DFT results

BEEF-vdW run on hexagonal Sn5Mg (P-62m) finished: calculated band gap = 0.00 eV
r²SCAN run on tetragonal Mn2CaSi2C (P4/mmm) finished: log moment slope with log volume = 1.36, hydrostatic bulk modulus = 103 GPa
r2SCAN+rVV10 run on rhombohedral Al2Ca3SrGe2O12(11-26) (R3m) finished: surface energy = 1.24 J/m²
r²SCAN run on MgPt5Ge (P4/mmm) finished: elastic constant (C11) = 286 GPa, elastic constant (C12) = 178 GPa, elastic constant (C13) = 154 GPa, elastic constant (C33) = 269 GPa, elastic constant (C44) = 85.3 GPa, elastic constant (C66) = 118 GPa
r²SCAN run on monoclinic Ta2Sr3O8 (C2/c), 600 K finished: lattice thermal conductivity (a) = 2.2 W/(m K), lattice thermal conductivity (b) = 2.0 W/(m K), lattice thermal conductivity (c) = 2.5 W/(m K)
PBEsol+DMFT at 600 K with no U on the anions, paramagnetic run on rutile MnO2, double counting: following, bands: pbesol, kelvin: 600 finished: paramagnet's gap by DMFT = 0.9 eV, paramagnet's largest lasting local moment along one axis by DMFT = 2.78 μB, largest instantaneous local moment along one axis by DMFT = 3.03 μB; vs experiment: MnO2 (pyrolusite, P42/mnm): band gap = 0.25 eV
r2SCAN + SOC run on tetragonal ZnCdGeSe4 (I-4) finished: valence split off energy = 0.36 eV, valence spin splitting = 0.00 meV, valence spin splitting coefficient α = 0.06 eV Å, conduction spin splitting = 0.00 meV, conduction spin splitting coefficient α = 0.09 eV Å
r2SCAN+rVV10 run on Na3Sr2EuBiSb2 (Amm2) finished: field gradient Vzz (Sb) = 0.88 ×10²¹ V/m², field gradient's asymmetry (Sb) = 0.51, quadrupole coupling size (Sb) = 11.6 MHz, highest NQR line (Sb) = 3.33 MHz
r2SCAN+rVV10 run on monoclinic C2H4LiN5O6 (C2/c) finished: electrons per atom (filled shells, H 1s) = 0.4, band centre from the valence band top (filled shells, H 1s) = -5.87 eV
r²SCAN run on orthorhombic Ag2SrGeS4 (I222) finished: volume = 22.6 Å³ per atom
r²SCAN run on orthorhombic Na2GeOSe2 (Cmc21) finished: hole mass (along a) = 1.1 m_e, hole mass (along b) = 1.7 m_e, hole mass (along c) = 1.9 m_e
r²SCAN run on triclinic Na2S2O7(100) (P-1), O-terminated, with NaO beneath finished: surface energy = 0.30 J/m²
r²SCAN run on L11 CuPt(10-11) (R-3m), Pt-terminated, with Cu beneath and, on the other side, Cu-terminated, with Pt beneath finished: mean surface energy = 2.08 J/m², mean tensile surface stress averaged over directions = 1.4 N/m
r²SCAN run on Hf0.233Ta0.767C (Fm-3m), random alloy finished: formation energy = -0.80 eV per atom
MACE-MPA-0 (machine-learned potential) run on monoclinic Al3GaTlO8 (Cm) (remark: without LO-TO splitting) finished: highest zone-center phonon = 674 cm⁻¹
r2SCAN+rVV10 run on orthorhombic GaSr2SbTe5 (Cmc21) finished: elastic constant (C11) = 76.0 GPa, elastic constant (C12) = 19.7 GPa, elastic constant (C13) = 30.5 GPa, elastic constant (C22) = 50.6 GPa, elastic constant (C23) = 30.1 GPa, elastic constant (C33) = 48.3 GPa